First-principles data

- CaAu3Ga2 (P63/mmc): r²SCAN spectral width of the indefinite-permittivity range 0.00 eV, mean imaginary dielectric constant ε₂ due to interband transitions at wavelengths of 800 to 2500 nm 35
- YAuTe₂ (Amm2): r2SCAN+rVV10 volume per atom 26.9 A^3/atom
- ordered ZnSiAs₀.₅P₁.₅ (C2), at 600 kelvin: r²SCAN a-axis lattice thermal conductivity 10 W/m·K, LTC along the b-axis 9.3 W/m·K, phonon thermal conductivity parallel to c 11 W/m·K
- RhSnTe (P2₁/c): r2SCAN+SOC (remark: The undoped crystal's own electrons and holes change the coefficient by 10 μV/K or more up to 10¹⁸ per cm³ at 300 K, up to 10¹⁹ at 600 K and up to 10²⁰ at 900 K, and the second set's often at heavier doping and lower temperature too. Those values hang on the gap, and on giving electrons and holes the same relaxation time. r2SCAN usually makes a gap too narrow. HSE06 gives these bands a gap of 0.49 eV) intrinsic charge-carrier density (ni, 300 K) 1.1e+17 cm⁻³, intrinsic charge-carrier density (ni, 600 K) 4.4e+18 cm⁻³, intrinsic charge-carrier density (ni, 900 K) 2.6e+19 cm⁻³
- RbPbCo2Br8 (R-3): r2SCAN+U+rVV10 principal EFG component Vzz at the Rb site 0.27 ×10²¹ V/m², asymmetry parameter of the electric field gradient at Rb 0.16, Rb NQCC (absolute value) 0.879 MHz, highest Rb NQR frequency 0.442 MHz, principal EFG component Vzz at the Pb site -1.04 ×10²¹ V/m², asymmetry parameter of the electric field gradient at Pb 0.12
- Mg3CdO4 (Cmmm): r²SCAN averaged Mg self-IFC 151 N/m, averaged Cd self-IFC 205 N/m, averaged O self-IFC 166 N/m
- NaCu4O5 (I4/m): GGA-PBEsol bulk modulus K 131 GPa
- Dy₂OsB₆ (Pbam): r²SCAN Dy 5d PDOS at EF (states/eV/Dy atom) 0.15, Os 5d PDOS at EF (states/eV/Os atom) 0.10, B 2p PDOS at EF (states/eV/B atom) 0.029
- Sr₆InCr(BO₃)₆ (R-3): r2SCAN+U average electron effective mass 11.00 m_0
- CuAl₅S₈ (F-43m): HSE calculated band gap Eg 2.48 eV
- PtGeS (P2₁3): r²SCAN principal EFG component Vzz at the Ge site 13.2 ×10²¹ V/m², asymmetry parameter of the electric field gradient at Ge 0.00, Ge NQCC (absolute value) 62.6 MHz, highest Ge NQR frequency 10.4 MHz, principal EFG component Vzz at the S site 0.27 ×10²¹ V/m², asymmetry parameter of the electric field gradient at S 0.00
- Ru₄Al₃B₂ (P4/mmm): r²SCAN volume per atom 11.7 A^3/atom
- Pt2Pd8Bi (C2/m), (100) surface, 20.7 Å film: LDA density of states within about 0.2 eV of the Fermi energy 1.305 states/eV per atom
- BiRhS (P2₁3), positive charge carriers (holes): r2SCAN+SOC (remark: The undoped crystal's own electrons and holes change the coefficient by 10 μV/K or more up to 10¹⁹ per cm³ at 600 K and up to 10²⁰ at 900 K, and the second set's often at heavier doping and lower temperature too. Those values hang on the gap, and on giving electrons and holes the same relaxation time. r2SCAN usually makes a gap too narrow. HSE06 gives these bands a gap of 0.74 eV) thermoelectric power (TEP) at 900 K with doping of 1e+18 per cubic centimetre 110 μV K⁻¹, thermoelectric power (TEP) at 900 K with doping of 1e+19 per cubic centimetre 157 μV K⁻¹, thermoelectric power (TEP) at 900 K with doping of 1e+20 per cubic centimetre 264 μV K⁻¹, thermoelectric power (TEP) at 900 K with doping of 1e+21 per cubic centimetre 121 μV K⁻¹
- Ge₀.₉₃₇₅Sn₀.₀₆₂₅/Si interface, strained to Si₀.₅Ge₀.₅ (001): HSE06+SOC barrier height for electrons going from Ge₀.₉₃₇₅Sn₀.₀₆₂₅ to Si -0.607 eV, barrier height for holes going from Ge₀.₉₃₇₅Sn₀.₀₆₂₅ to Si 0.920 eV, calculated bandgap of Ge₀.₉₃₇₅Sn₀.₀₆₂₅ 0.479 eV, calculated bandgap of Si 0.793 eV
- magnesium gallium selenide (I-4): r2SCAN+rVV10 and r2SCAN Fröhlich α (electrons) 0.518, electron polaron binding energy 17 meV, polaronic electron mass 0.23 m_0, hole Fröhlich coupling constant 1.62, h⁺ polaron binding energy 54 meV
- Ca4N2S (Cmcm): r2SCAN+rVV10 elastic shear modulus 42 GPa, elastic modulus 106 GPa
- antimony pentoxide (C2/c): r²SCAN heat of formation -1.40 eV per atom; vs expt.: formation enthalpy -232 kcal/mol (298 K)
- Pb3Zn4Te7 (Cm): M05-2X calculated band gap Eg 3.28 eV
- Cu(O₂)(SeO₃) (P2₁/c): r²SCAN shortest O–O distance 1.20 angstrom, minimum Se–O interatomic distance 1.69 angstrom, minimum Cu–O interatomic distance 1.92 angstrom
- ZrRhGa (P-62m), (10-10) surface, 12.5 Å film: r2SCAN+SOC (remark: doubtful: it includes the strain energy of another functional's geometry) specific surface energy 2.09 J m-2
- MnRhVO₆ (P-31c): r2SCAN+U mean Mn spin magnetic moment including the spin polarization it induces 3 μ_B
- Cd₃TeS₂ (Fdd2): r2SCAN+rVV10 average electron effective mass 0.13 m_0
- vanadyl hydroxide (C2/c), at 300 kelvin: r2SCAN+U+rVV10 a-axis lattice thermal conductivity 16 W/m·K, LTC along the b-axis 19 W/m·K, phonon thermal conductivity parallel to c 29 W/m·K
- hexagonal lanthanum oxide (P-3m1): r²SCAN gravimetric heat capacity (T = 300 K) 0.340 J/g·K
- C-type CrP3O9 (Cc): r2SCAN+U electron DOS mass mde 8.1 m_0, CB effective density of states at 300 K 5.8e+20 cm⁻³, energy separation to the next conduction band of the same spin 0.00 eV, separation between Ec↑ and Ec↓ 0.89 eV, hole effective mass 7.1 m_0, mdh* 6.1 m_0
- TiCuGe (Pnma): r²SCAN calculated band gap Eg 0.00 eV
- P63/mmc Tm(0001) on Fm-3m MgO(100): r2SCAN+rVV10 closest atomic contact across the interface 2.29 angstrom, interfacial dipole energy 2.08 eV
- Ge(TeO₃)₂ (P2₁/c), neutral germanium vacancy, μ_Ge at the Ge-rich limit: r²SCAN formation enthalpy 9.67 eV
- ErIrGa (Pnma): r²SCAN principal EFG component Vzz at the Ga site 5.73 ×10²¹ V/m², asymmetry parameter of the electric field gradient at Ga 0.83, Ga NQCC (absolute value) 23.7 MHz, highest Ga NQR frequency 13.1 MHz
- (1 1 0)-oriented beta-manganese selenide surface, MnSe-terminated, with MnSe beneath, from the bulk band edges: HSE surface ionization potential 6.69 eV
- Nb₄Pd₃Se₁₂ (C2/m): r2SCAN+rVV10 average Bader charge of Pd 0.00 e, average Bader charge of Nb 1.66 e, average Bader charge of Se -0.55 e